Calculated properties

When orthorhombic Ba3ThF10 (barium thorium fluoride) [Cmcm, No. 63] is calculated with r²SCAN shifted to the HSE06 gap, the photon energy at which the direct absorption coefficient reaches 1 μm⁻¹ is 8.92 eV, the calculated absorption onset relative to the band gap is 0.13 eV, the photon energy at which the direct absorption coefficient reaches 10 μm⁻¹ is 9.37 eV, the α_direct at λ = 589 nm is 0.00 per μm and the ideal solar cell efficiency for a 0.5 μm thick absorber with direct absorption only is 0.0 %.
We ran r²SCAN shifted to the HSE06 gap on trigonal CsEu(SO4)2 [P-3, No. 147] and found that its photon energy at which the direct absorption coefficient reaches 1 μm⁻¹ is 3.02 eV, its calculated absorption onset relative to the band gap is 0.01 eV, its photon energy at which the direct absorption coefficient reaches 10 μm⁻¹ is 3.15 eV, its α_direct at λ = 589 nm is 0.00 per μm and its ideal solar cell efficiency for a 0.5 μm thick absorber with direct absorption only is 4.3 %.
When triclinic TlCrSn2Cl8 (thallium chromium tin chloride) [P-1, No. 2] is calculated with r²SCAN+U+rVV10 shifted to the HSE06 gap, the photon energy at which the direct absorption coefficient reaches 1 μm⁻¹ is 3.08 eV, the calculated absorption onset relative to the band gap is 0.23 eV, the photon energy at which the direct absorption coefficient reaches 10 μm⁻¹ is 4.31 eV, the α_direct at λ = 589 nm is 0.00 per μm and the ideal solar cell efficiency for a 0.5 μm thick absorber with direct absorption only is 3.7 %.
We ran r²SCAN shifted to the HSE06 gap on rhombohedral Li2HgZnF6 (lithium mercury zinc fluoride) [R3, No. 146] and found that its photon energy at which the direct absorption coefficient reaches 1 μm⁻¹ is 5.18 eV, its calculated absorption onset relative to the band gap is 0.57 eV, its photon energy at which the direct absorption coefficient reaches 10 μm⁻¹ is 5.85 eV, its α_direct at λ = 589 nm is 0.00 per μm and its ideal solar cell efficiency for a 0.5 μm thick absorber with direct absorption only is 0.0 %.